Q: What does r²SCAN+rVV10 give for monoclinic IrCr<sub>2</sub>Te<sub>6</sub> (C2/m, no. 12)?
A: The formation energy relative to the convex hull is 56 meV/atom, the atomisation energy per atom is 3.67 eV atom⁻¹, the DOS(E<sub>F</sub>) is 0.51 per eV per atom, the bare Sommerfeld coefficient is 10.80 mJ/(mol K²), the crystal density is 7.66 g/cc and the formation enthalpy with spin-orbit coupling is -0.324 eV atom⁻¹.

Task: estimate the r2SCAN meta-GGA result for hexagonal Ga<sub>5</sub>NiY<sub>3</sub> (P-62m, no. 189).
Answer: formation energy relative to the convex hull 12 meV/atom, atomisation energy per atom 4.20 eV atom⁻¹, DOS(E<sub>F</sub>) 0.25 per eV per atom, bare Sommerfeld coefficient 5.22 mJ/(mol K²) and crystal density 6.51 g/cc

Q: What does r2SCAN meta-GGA give for tetragonal Ga<sub>3</sub>Ge (P4/mmm, no. 123)?
A: The formation energy relative to the convex hull is 251 meV/atom, the atomisation energy per atom is 2.85 eV atom⁻¹, the DOS(E<sub>F</sub>) is 0.39 per eV per atom, the bare Sommerfeld coefficient is 3.64 mJ/(mol K²) and the crystal density is 6.39 g/cc.

Q: What does r2SCAN meta-GGA give for hexagonal Al<sub>2</sub>CoTi<sub>6</sub> (P-62m, no. 189)?
A: The formation energy relative to the convex hull is 43 meV/atom, the atomisation energy per atom is 4.75 eV atom⁻¹, the DOS(E<sub>F</sub>) is 1.01 per eV per atom, the bare Sommerfeld coefficient is 21.33 mJ/(mol K²) and the crystal density is 4.58 g/cc.